DFT results

At the r2SCAN level, PdTi4Te8 [C2/m] shows a shear modulus of 25 GPa and a Young's modulus of 64 GPa.

According to r2SCAN+rVV10 with HSE06 band edges, the P-1 HfZrO4(101) [baddeleyite (-101)]/Pnna BiTaO4(110) interface has a valence-band offset (HfZrO4 minus BiTaO4) of 0.00 eV and a conduction-band offset (HfZrO4 minus BiTaO4) of 1.15 eV.